DFT results

TiSiO4 (C2221) by rigid-ion Morse (force field) -> min. optical phonon freq. at Γ (imag. as negative) 30.82 cm⁻¹
Mn$_{5}$Ga intermetallic (Cmmm, orthorhombic) by MACE-MPA-0 (machine-learned potential) (remark: doubtful: it relaxed to a cell whose proportions differ from the given one's by over 8%) -> min. optical phonon freq. at Γ (imag. as negative) 113.9 cm⁻¹
K$_{2}$CuCl (potassium copper chloride) (Cmcm, orthorhombic), cell parameters taken from K$_{2}$CuBr by PET-MAD-S 1.6 (machine-learned potential) -> min. optical phonon freq. at Γ (imag. as negative) 42.95 cm⁻¹
Sn$_{2}$Mg$_{2}$P$_{3}$As (C2, monoclinic) by HISS -> min. optical phonon freq. at Γ (imag. as negative) 89.85 cm⁻¹
MgRu$_{2}$ZnGa$_{2}$ intermetallic (P$\bar{3}$m1, trigonal) by HSE06 hybrid DFT -> min. optical phonon freq. at Γ (imag. as negative) 96.05 cm⁻¹
rhenium triboride (ReB$_{3}$) (R$\bar{3}$m, rhombohedral) by MACE-MPA-0 (machine-learned potential) -> min. optical phonon freq. at Γ (imag. as negative) 91.50 cm⁻¹
B1 chromium monocarbide, -3% biaxial strain parallel to (001) by r2SCAN meta-GGA (remark: doubtful) -> min. optical phonon freq. at Γ (imag. as negative) 335.6 cm⁻¹
Ta4SnC2P (P-6m2) by HSEsol -> min. optical phonon freq. at Γ (imag. as negative) 78.48 cm⁻¹
BaAlAu$_{2}$Ga intermetallic (I$\bar{4}$m2, tetragonal) by DFT (PBEsol) -> min. optical phonon freq. at Γ (imag. as negative) 62.22 cm⁻¹, phonon-limited basal-plane resistivity at 300 K 24.51 μΩ-cm, phonon-induced electrical resistivity in the c direction at 300 K 55.94 μΩ-cm, electron-phonon coupling constant λ 0.718, electron mean free path (EMFP) at 300 K 4.555 nm
MoPt$_{2}$Al intermetallic (P4/mmm, tetragonal) by AM05 -> min. optical phonon freq. at Γ (imag. as negative) 84.58 cm⁻¹
HfPt$_{2}$Ge$_{3}$ (hafnium platinum germanide) (Pm, monoclinic) by PET-OMat-S (machine-learned potential) (remark: doubtful: it relaxed to a cell whose proportions differ from the given one's by over 8%) -> min. optical phonon freq. at Γ (imag. as negative) 52.66 cm⁻¹
ZnCdSn2P2As2 (C2), +2% uniaxial strain along [001] by DFT (PBEsol) -> min. optical phonon freq. at Γ (imag. as negative) 56.86 cm⁻¹
TaNbCo4Al6 (I4/mmm) by DFT (PBEsol) -> min. optical phonon freq. at Γ (imag. as negative) 121.1 cm⁻¹
CuNiZn$_{2}$ intermetallic (P4/mmm, tetragonal) by HSE06 hybrid DFT -> min. optical phonon freq. at Γ (imag. as negative) 111.2 cm⁻¹
Ga$_{2}$AgSbTe$_{2}$ (I$\bar{4}$m2, tetragonal) by SevenNet-0 (machine-learned potential) -> min. optical phonon freq. at Γ (imag. as negative) 37.45 cm⁻¹
CdLiPTe$_{4}$ (I$\bar{4}$, tetragonal) by DFT (PBEsol) -> min. optical phonon freq. at Γ (imag. as negative) 23.88 cm⁻¹
Co$_{3}$PtN (cobalt platinum nitride) (Pm$\bar{3}$m, cubic) by BEEF-vdW -> min. optical phonon freq. at Γ (imag. as negative) 109.3 cm⁻¹
Al4N2PSb (Cm) by SevenNet-l3i5 (machine-learned potential) -> min. optical phonon freq. at Γ (imag. as negative) 85.70 cm⁻¹
MgV$_{4}$InN$_{2}$ (magnesium vanadium indium nitride) (P$\bar{6}$m2, hexagonal) by DFT (PBEsol) -> min. optical phonon freq. at Γ (imag. as negative) 81.39 cm⁻¹, phonon-limited basal-plane resistivity at 300 K 27.51 μΩ-cm, phonon-induced electrical resistivity in the c direction at 300 K 48.35 μΩ-cm, electron-phonon coupling constant λ 0.387, electron mean free path (EMFP) at 300 K 3.853 nm
ordered SnSe$_{0.5}$Te$_{0.5}$ (P4/mmm, tetragonal) by PET-OMat-S (machine-learned potential) -> min. optical phonon freq. at Γ (imag. as negative) -70.72 cm⁻¹
chalcopyrite CuBS$_{2}$ by DFT (PBEsol) -> min. optical phonon freq. at Γ (imag. as negative) 100.0 cm⁻¹, mean κ$_{lat}$ (T = 300 K) 12.19 W m⁻¹ K⁻¹, κ$_{ph}$(300 K) perpendicular to the c axis 11.61 W m⁻¹ K⁻¹, c-axis phonon thermal conductivity κ$_{ph}$ at T = 300 K 13.35 W m⁻¹ K⁻¹, directionally averaged lattice thermal conductivity at 300 K without isotope scattering 12.36 W m⁻¹ K⁻¹
CdY$_{2}$Ag intermetallic (P4/mmm, tetragonal) by SG4 -> min. optical phonon freq. at Γ (imag. as negative) 79.23 cm⁻¹
ScNbCo$_{4}$ intermetallic (F$\bar{4}$3m, cubic), (110) in-plane biaxial strain of +2%, no out-of-plane cell relaxation by DFT (PBEsol) -> min. optical phonon freq. at Γ (imag. as negative) 73.59 cm⁻¹
La$_{2}$Ba$_{2}$AsP (Imma, orthorhombic) by DFT (PBEsol) -> min. optical phonon freq. at Γ (imag. as negative) -69.89 cm⁻¹